DFT results

Formula; Symmetry; System; Method; Remark; Result
CuC4ONH7Cl; C2/m; -; r2SCAN+rVV10; -; "average phonon frequency of the N atoms 789 cm-1; average phonon frequency of the H atoms 1690 cm-1; average phonon frequency of the Cu atoms 156 cm-1; average phonon frequency of the C atoms 788 cm-1; average phonon frequency of the O atoms 427 cm-1; average phonon frequency of the Cl atoms 158 cm-1"
Ba6Cd2In; Fmmm; -; r2SCAN; -; "volume-normalised absorption cross-section of a small spherical particle in water over 400–700 nm 41 μm²/μm³; volume-normalised absorption cross-section of a small spherical particle in water over 700–1350 nm 8.9 μm²/μm³"
Sr2Mg(BO3)2; C2/m; -; r2SCAN shifted to the HSE06 gap; -; "static refractive index n(0) 1.71; clamped-ion dielectric permittivity ε(∞) 2.94; index of refraction at 589 nm 1.73; birefringence Δn at long wavelengths 0.075; refractive-index anisotropy at 589 nm 0.078; Abbe no. 68"
spinel MnFe2O4; Fd-3m; -; r2SCAN+U and HSE06; -; highest longitudinal-optic (LO) polar mode frequency 618 cm-1
BiMn2O2(PO4); Pnma; at 300 K; r2SCAN+U; -; "50% thermal conductivity accumulation frequency 48 cm-1; 90% thermal conductivity accumulation frequency 365 cm-1"
Mg7In6; R-3m; -; r2SCAN; -; "unscreened Drude plasma frequency ħω_p 6.77 eV; lowest of the three principal unscreened plasma energies 6.60 eV; lowest plasmon energy 11.14 eV; LSPR quality factor −ε′/ε″ (λ = 633 nm) 2.5; opaque-surface solar absorptance α_sol 11 %; daylight transmittance of a 10 nm film 19 %"
ScAgZn11; C2/m; -; r2SCAN; -; "unscreened Drude plasma frequency ħω_p 5.67 eV; lowest of the three principal unscreened plasma energies 5.13 eV; lowest plasmon energy 12.16 eV; LSPR quality factor −ε′/ε″ (λ = 633 nm) 0.16; opaque-surface solar absorptance α_sol 32 %; daylight transmittance of a 10 nm film 16 %"
orthorhombic antiperovskite Sr3SiO; -; -; r2SCAN+rVV10; -; "elastic stiffness C44 36.7 GPa; elastic stiffness C55 38.8 GPa; elastic stiffness C66 38.3 GPa"
BaSr3Ag4Sb4; C2/m; -; r2SCAN; doubtful: the gap is so narrow that the bands may be inverted; CBM effective mass 0.27 m_0
GaAlBP3; C222_1; -; PBEsol; -; E_form -0.36 eV/atom
BeGeAsP; I2_12_12_1; -; r2SCAN + spin-orbit coupling; The undoped crystal's own electrons and holes change the coefficient by 10 μV/K or more up to 10¹⁸ per cm³ at 900 K, and the second set's often at heavier doping and lower temperature too. Those values hang on the gap, and on giving electrons and holes the same relaxation time. r2SCAN usually makes a gap too narrow. HSE06 gives these bands a gap of 1.32 eV; "intrinsic thermopower at 600 K 66 uV/K; intrinsic thermopower at 900 K 68 uV/K"
SrPbHg2F8; I-4m2; -; r2SCAN; -; volume per atom 15.4 Å^3/atom
Sc4Rh3Ir; I4/mmm; -; r2SCAN; -; "elastic shear modulus 64.8 GPa; E-modulus 171 GPa; Poisson's ratio σ 0.32; ρ_calc 8.54 g/cm³; bulk modulus 158 GPa; universal anisotropic index 0.00"
LiLaBi2; P4/nmm; -; r2SCAN+rVV10; -; ⟨ε2^inter⟩ (800–2500 nm) 9.2
CdI2-type SnSe2; -; biaxial ε∥ = +0.75%, (10-10) plane; rev-vdW-DF2; -; "strain energy 0.582 meV/atom; mean in-plane stress (negative in compression) 0.501 GPa"
C4H9Cl2F3O3PTeSb; P21/c; -; r2SCAN+D3(BJ); -; theoretical Eg 2.81 eV
CoSi/AlGaAs2(001) Schottky contact; -; -; r2SCAN; -; interface energy E_int 1.88 J m⁻²
MgPd3Ga2; P4/mmm; -; r2SCAN; -; "electric field gradient (EFG) Vzz at magnesium nuclei -0.10 ×10²¹ V/m²; quadrupole asymmetry parameter for magnesium 0.00; Mg quadrupolar coupling magnitude 0.459 MHz; position of the highest-frequency peak in the magnesium NQR spectrum 0.138 MHz; electric field gradient (EFG) Vzz at gallium nuclei -0.63 ×10²¹ V/m²; quadrupole asymmetry parameter for gallium 0.00"
CdZnS2; R3m; -; MACE-MPA-0 (machine-learned potential); -; lowest ω_opt(Γ) (< 0 if imaginary) 32.59 cm-1
Sr2Mg3Ag; R-3m; -; r2SCAN; -; "width of the energy range where the principal components of Re ε differ in sign 0.00 eV; ⟨ε2^inter⟩ (800–2500 nm) 32"
Ga2PAs; P3m1; +2.25% shear strain between [11-20] and [1-100]; PBEsol; -; lowest ω_opt(Γ) (< 0 if imaginary) 40.01 cm-1
Rb4MgBr6; R-3c; -; r2SCAN+rVV10; -; "E above hull 0.0 meV/atom; E_coh 3.21 eV/atom; ρ_calc 3.66 g/cm³"
BaAg2BiSb; P4/nmm; -; r2SCAN+rVV10; -; ρλ figure of merit along the worst transport axis 163 ×10⁻¹⁶ Ω m²
SOBr2; Pca2_1; -; r2SCAN+rVV10 shifted to the HSE06 gap; -; "static refractive index n(0) 2.03; clamped-ion dielectric permittivity ε(∞) 4.13; index of refraction at 589 nm 2.13; birefringence Δn at long wavelengths 0.316; refractive-index anisotropy at 589 nm 0.378; Abbe no. 14"
LaSc2Se4; Cmcm; -; r2SCAN; -; "partial DOS of La 5d states at EF per eV and La atom 0.30; partial DOS of La 4f states at EF per eV and La atom 0.20; partial DOS of Sc 3d states at EF per eV and Sc atom 0.92; partial DOS of Se 4p states at EF per eV and Se atom 0.042"
Sc4SnSe3; I4/mmm; -; r2SCAN; -; "dNN(Sc–Se) 2.76 Å; dNN(Sc–Sn) 2.79 Å"
Mn3Cr2V(PO4)6; P1; -; r2SCAN+U; -; "conduction-band density-of-states effective mass 1.4 m_0; effective density of states in the conduction band at 300 K 4.3e+19 per cm³; splitting between the lowest CB and the next like-spin CB 0.45 eV; energy distance to the bottom of the conduction band of opposite spin 0.28 eV; effective mass of holes 26 m_0; hole DOS effective mass 8.3 m_0"
BaPd2Al; R-3m; -; r2SCAN; -; "ħω_p 4.60 eV; Fermi-surface rms average of vF 6.34 ×10⁵ m/s; resistivity–mean free path product (ρλ) 15.8 ×10⁻¹⁶ Ω m²; smallest principal plasma frequency 2.53 eV; maximum plasma energy ħω_p 5.35 eV; figure of merit ρλ along the optimal transport axis 12.3 ×10⁻¹⁶ Ω m²"
Rb2U3MoO12; C2/m; -; r2SCAN+U; -; net magnetization 0.11 Bohr magnetons per atom
Ni6ZnGa5; Cmmm; -; r2SCAN; -; "ħω_p 6.71 eV; Fermi-surface rms average of vF 6.84 ×10⁵ m/s; resistivity–mean free path product (ρλ) 7.69 ×10⁻¹⁶ Ω m²; smallest principal plasma frequency 6.63 eV; maximum plasma energy ħω_p 6.85 eV; figure of merit ρλ along the optimal transport axis 7.39 ×10⁻¹⁶ Ω m²"
Ti2WAl3; P-3m1; -; LDA; -; volume per atom 15.0 Å^3/atom
NiRhF6; Fm-3m; -; r2SCAN+U; -; "effective valence band density of states (300 K) 8.1e+20 per cm³; separation of the two highest valence bands in the VBM spin channel 0.00 eV; separation of the valence-band edges of the two spin channels 0.29 eV"